Computed values

## NaMn$_{2}$Te$_{3}$ (space group P$\bar{3}$m1), double counting: fixed, bands: r2scan, kelvin: 600, wavelength: 5000
r2SCAN+DMFT at 600 K with no U on the anions and a fixed double counting, paramagnetic, from the conductivity under 0.5 eV results
DMFT plasma frequency from the optical conductivity below 0.5 eV: 2.40 eV